First-principles data

Calculations on CrBa₃Se₅ (P6₃/mcm) with r2SCAN meta-GGA yield a cell volume of 505.8 Å³ and a number of atoms in the cell of 18.

With r2SCAN+rVV10, we obtain for In₂Cd₅Te₈ (I4̄m2) a cell volume of 1048 Å³, a number of formula units Z of 2 and a volume per atom of 34.93 Å³.

Calculations on ordered Na₀.₂₅Li₀.₇₅H (Pm3̄m) with r2SCAN+D3(BJ)-ATM yield a cell volume of 75.78 Å³ and a number of atoms in the cell of 8.

Calculations on Zn₃AuSr (I4mm) with r2SCAN meta-GGA yield a cell volume of 205.4 Å³, a number of atoms in the cell of 10 and a volume per atom of 20.54 Å³.

Calculations on SnGe₂Pb₂ (R3m) with PET-OMAD-S (machine-learned potential) yield a cell volume (hexagonal axes) of 965.0 Å³ and a number of formula units Z of 6.

With rev-vdW-DF2, we obtain for PdSeBr (C2/m) a cell volume of 290.0 Å³, a number of formula units Z of 4 and a volume per atom of 24.16 Å³.

With DFT-LDA, we obtain for B20 BeAu a cell volume of 98.42 Å³ and a number of atoms in the cell of 8.

Calculations on Sb₂S₂Se (R3̄m) with CHGNet 0.3.0+D3(BJ) (machine-learned potential) yield a cell volume (hexagonal axes) of 351.2 Å³, a number of formula units Z of 3 and a volume per atom of 23.41 Å³.

Calculations on alpha-Ta₂C with MACE-MPA-0 (machine-learned potential) yield a cell volume (3 atoms) of 41.45 Å³ and a volume per atom of 13.82 Å³.

With r2SCAN meta-GGA, we obtain for InAl2GaN3As (Pm) a cell volume (Z = 1) of 114.3 Å³ and a volume per atom of 14.29 Å³.

Calculations on In₃CuK₂Se₆ (C2/c) with BEEF-vdW yield a cell volume of 2998 Å³, a number of formula units Z of 8 and a volume per atom of 31.23 Å³.

With DFT (PBE), we obtain for Ta₂CuLaO₇ (I4̄m2) a cell volume of 300.2 Å³ and a number of atoms in the cell of 22.

With DFT (PBEsol), we obtain for HfZr5P2As2 (Cm) a cell volume (20 atoms) of 390.6 Å³.

Calculations on V4NbCN4 (R3m) with r2SCAN meta-GGA yield a cell volume (hexagonal axes, Z = 3) of 274.7 Å³.

Calculations on AuAg₂Pt₂Ba (Cccm) with r2SCAN+rVV10 yield a cell volume of 495.1 Å³ and a number of formula units Z of 4.

With r2SCAN meta-GGA, we obtain for Ti₂HfGeO₈ (Immm) a cell volume (Z = 2) of 256.1 Å³.

With r2SCAN+rVV10, we obtain for rock-salt PbSe (Fm3̄m) a cell volume (Z = 4) of 231.5 Å³ and a volume per atom of 28.94 Å³.

With rev-vdW-DF2, we obtain for SiP (R3m) a cell volume (hexagonal axes, 12 atoms) of 245.4 Å³.

With r2SCAN+rVV10, we obtain for ThO(CO3) (P-6m2) a cell volume (Z = 1) of 98.16 Å³ and a volume per atom of 16.36 Å³.

With DFT (PBEsol), we obtain for ordered HgSe₀.₈Te₀.₂ (P3m1) a cell volume of 603.2 Å³ and a number of atoms in the cell of 20.

Calculations on AuTmTe₂ (C2/m) with r2SCAN+rVV10 yield a cell volume of 233.2 Å³ and a number of atoms in the cell of 8.

Calculations on ZnFeCaAs₂ (P4/nmm) with r2SCAN meta-GGA yield a cell volume (10 atoms) of 195.3 Å³ and a volume per atom of 19.53 Å³.

Calculations on spinel In₂NiS₄ with AM05 yield a cell volume of 1122 Å³ and a number of atoms in the cell of 56.

With r2SCAN meta-GGA, we obtain for ferroelectric LiNbO3 (R3c) a cell volume (hexagonal axes, Z = 6) of 317.4 Å³ and a volume per atom of 10.58 Å³.

Calculations on SnK₄Sb₂F₁₄ (P1̄) with r2SCAN meta-GGA yield a cell volume (21 atoms) of 340.6 Å³.

Calculations on AgCuAlInTe4 (I-4) with DFT (PBEsol) yield a cell volume of 475.8 Å³, a number of formula units Z of 2 and a volume per atom of 29.74 Å³.

With r2SCAN+rVV10, we obtain for Mo₂CrRbO₈ (P3̄) a cell volume (Z = 1) of 189.5 Å³.

Calculations on PdCr₃ (Pm3̄n) with PET-OMat-S (machine-learned potential) yield a cell volume of 106.6 Å³ and a number of formula units Z of 2.

With GFN1-xTB (tight binding), we obtain for Al₆As₅Sb (P4̄m2) a cell volume (Z = 1) of 267.2 Å³.

With r2SCAN meta-GGA, we obtain for TaTiSb (I4/mmm) a cell volume of 233.3 Å³ and a number of formula units Z of 4.

With SevenNet-0 (machine-learned potential), we obtain for Ta10IrPd (P-1) a cell volume (12 atoms) of 212.8 Å³.

With r2SCAN meta-GGA, we obtain for Co₂CsS₃ (Cmcm) a cell volume (24 atoms) of 609.4 Å³.